Computed values

Within SevenNet-0 (machine-learned potential), Ca₂TaCo₄Si₃ (space group P4̄m2) is found to have a shear modulus (VRH average) of 40.73 GPa, an E_VRH of 110.0 GPa, an elastic constant C11 of 171.6 GPa, an elastic constant C12 of 105.1 GPa, an elastic constant C13 of 101.8 GPa and an elastic constant C33 of 146.7 GPa. Within MACE-MPA-0 (machine-learned potential), CuIn₄GaO₈ (space group F4̄3m) is found to have a shear modulus (VRH average) of 48.70 GPa, an E_VRH of 128.9 GPa, an elastic constant C11 of 174.2 GPa, an elastic constant C12 of 95.90 GPa, an elastic constant C44 of 56.34 GPa and a ν (Hill average) of 0.324. Mg2SnGeP4 (space group I-4) was studied in MACE-MPA-0 (machine-learned potential), where its shear modulus (VRH average) equals 24.57 GPa, its E_VRH equals 66.34 GPa, its elastic constant C11 equals 97.52 GPa, its elastic constant C12 equals 64.94 GPa, its elastic constant C13 equals 62.98 GPa and its elastic constant C33 equals 89.25 GPa. Within PET-OMAD-S (machine-learned potential), SrIn2CdCl6 (space group R3) is found to have a shear modulus (VRH average) of 5.68 GPa, an E_VRH of 15.72 GPa, an elastic constant C11 of 39.21 GPa, an elastic constant C12 of 29.17 GPa, an elastic constant C13 of 18.68 GPa and an elastic constant C33 of 19.04 GPa.